Computed values

r²SCAN+rVV10 run on UBrCl4 (P-1) finished: E above hull = 3 meV/atom, crystal binding energy relative to isolated atoms = 3.98 eV per atom, density = 4.16 g/cm³, energy of formation including the spin-orbit interaction = -1.872 eV per atom